DFT results

tetragonal LiBeP (lithium beryllium phosphide) (space group P4/nmm, #129), temperature: 600 K | r2SCAN | median phonon MFP for thermal transport: 5.3 nm | κ-weighted median phonon speed: 4.5 km/s | median phonon scattering time for heat-carrying modes: 1.3 ps
orthorhombic Ca5MnN5 (calcium manganese nitride) (space group Pbcm, #57) | r2SCAN | EFG Vzz (Mn): -0.77 ×10²¹ V/m² | EFG asymmetry parameter η at the Mn site: 0.59 | size of the Mn NMR quadrupolar coupling CQ: 6.11 MHz | position of the highest-frequency peak in the manganese NQR spectrum: 1.73 MHz
monoclinic indium orthotantalate (space group C2/m, #12) | r2SCAN | In phonon band center: 181 cm^-1 | Ta phonon band center: 189 cm^-1 | O phonon band center: 447 cm^-1
cubic intermetallic TiRhPdZn (space group F-43m, #216) | r2SCAN | volume-normalized absorption cross section of a small nanosphere in water (400–700 nm): 11 μm²/μm³ | volume-normalized absorption cross section of a small nanosphere in water (700–1350 nm): 6.1 μm²/μm³
tetragonal CaLaS2 (calcium lanthanum sulfide) (space group P4/mmm, #123) | r2SCAN | density of states at the Fermi level: 0.31 per eV per atom
monoclinic Sr2CoRhO6 (strontium cobalt rhodium oxide) (space group C2/m, #12) | r2SCAN+U | local magnetic moment on Co: 2.89 μB | local magnetic moment on Rh: 1.04 μB
La3ZrN4 (space group C2/c) | r2SCAN | mass density: 7.08 g/cm^3 | energy relative to competing phases: 20 meV per atom | energy of cohesion: 6.20 eV atom⁻¹ | electronic density of states at the Fermi level N(EF): 0.20 per eV per atom
AgMnP2S6 (space group C2) | r2SCAN+rVV10 | pressure coefficient of the highest-frequency mode: 3.9 cm-1/GPa | mode Grüneisen parameter γ of the highest optical phonon: 0.17 | minimum of −∂ln ωi/∂ln V over modes with ωi ≥ 50 cm-1: 0.1 | bulk modulus: 25 GPa